| compound | symmetry | functional | result |
|---|---|---|---|
| RbZnFe2Br8 | C2/m | r2SCAN+U+rVV10 | magnetic polarization J 0.28 T; spin polarization of the density of states at the Fermi level -100 % |
| NaPuP2O8 | C2/m | r2SCAN+U | magnetic polarization J 0.20 T |
| RuMn3Cu3CaO12 | R-3 | r2SCAN+U | magnetic polarization J 0.58 T; spin polarization of the density of states at the Fermi level -14 % |
| Cs2Na2NpSe4 | C2/m | r2SCAN+rVV10 | magnetic polarization J 0.12 T |
| Ga3CoLa3Ge2 | P-62m | r²SCAN | magnetic polarization J 0.035 T; spin polarization of the density of states at the Fermi level 18 % |
| Zn2Co4Fe2C | I4/mmm | r²SCAN | magnetic polarization J 1.19 T; spin polarization of the density of states at the Fermi level 6 % |
| V10Ge6N | P-31m | r²SCAN | magnetic polarization J 0.034 T; spin polarization of the density of states at the Fermi level -12 % |
| CsBaNpO4 | I4mm | r2SCAN+U | magnetic polarization J 0.17 T |
| AmCsSe2 | R-3m | r2SCAN+rVV10 | magnetic polarization J 0.52 T; spin polarization of the density of states at the Fermi level 100 % |
| RuMnTi2 | Fm-3m | r²SCAN | magnetic polarization J 0.13 T; spin polarization of the density of states at the Fermi level -70 % |
| Al2Co2YB | P4/mmm | r²SCAN | magnetic polarization J 0.18 T; spin polarization of the density of states at the Fermi level 23 % |
| Ga3Y5 | P6_3/mcm | r²SCAN | magnetic polarization J 0.049 T; spin polarization of the density of states at the Fermi level -1 % |
| Rb3Na2MgF9 | P-3m1 | r²SCAN | magnetic polarization J 0.10 T; spin polarization of the density of states at the Fermi level -100 % |
| PaSn2Br8 | C2/m | r2SCAN+rVV10 | magnetic polarization J 0.030 T |
| Fe3S8 | R-3 | r²SCAN | magnetic polarization J 0.14 T; spin polarization of the density of states at the Fermi level -100 % |
| AgPt2Rh | R-3m | r²SCAN | magnetic polarization J 0.19 T; spin polarization of the density of states at the Fermi level -5 % |
| Ca4Mn3SbO12 | P-1 | r2SCAN+U | magnetic polarization J 0.53 T; spin polarization of the density of states at the Fermi level 100 % |
| BiNi9Mn2 | P4/mmm | r²SCAN | magnetic polarization J 0.98 T; spin polarization of the density of states at the Fermi level -26 % |
| Sn2ZrSc3 | Cmmm | r²SCAN | magnetic polarization J 0.19 T; spin polarization of the density of states at the Fermi level 24 % |
| Pt8CoW2 | C2/m | r²SCAN | magnetic polarization J 0.16 T; spin polarization of the density of states at the Fermi level 1 % |
| Pu3Na5O12 | P-62m | r2SCAN+U | magnetic polarization J 0.21 T; spin polarization of the density of states at the Fermi level 100 % |
| NiBe4O5 | Pmn2_1 | r2SCAN+U | magnetic polarization J 0.00 T; E(lowest non-FM order) − E(FM) -63 meV per magnetic atom |
| PdLi2NaF8 | P2/m | r²SCAN | magnetic polarization J 0.083 T |
| Na2Ba6Mn2Ta2O17 | P-3m1 | r2SCAN+U | magnetic polarization J 0.11 T |